Calculated properties

Compound; Space group; Method; Remark; Result
monoclinic MgCd2C3N6; C2/m; r2SCAN; -; cell volume (24 atoms) 298.4 Å³
MgZnHg2S4; I-42m; HISS; -; unit cell volume (16 atoms) 369.5 Å³
tetragonal KMg2HTe2; P4/mmm; r2SCAN+rVV10; -; unit cell volume (6 atoms) 152.2 Å³
tetragonal HgClI; P-4m2; SevenNet-l3i5+D3(BJ) (machine-learned potential); doubtful: it relaxed to a cell whose proportions differ from the given one's by over 8%; "unit cell volume 213.9 Å³; number of formula units Z 2"
tetragonal K2TlBi2F10; P4/mbm; r2SCAN; -; unit cell volume (Z = 4) 993.0 Å³
rhombohedral In4C2Ge; R3m; r2SCAN+rVV10; -; "cell volume V (hexagonal axes) 429.9 Å³; number of atoms in the cell 21"
monoclinic TiV; P2_1/m; WC; -; "volume of the conventional unit cell (4 atoms) 59.19 Å³; volume per atom 14.80 Å³"
rhombohedral CaTi(BO3)2; R-3; r2SCAN; -; "conventional cell volume (hexagonal axes, 30 atoms) 313.5 Å³; volume per atom 10.45 Å³"